HSE06 gives Cu2MgO4 (211) in I41/a (top layer Cu, then O, from the bulk band edges) a surface ionization energy of 8.00 eV. r2SCAN+rVV10 gives V4S9Br4 in P4/nmm an energy of formation of -0.90 eV/atom.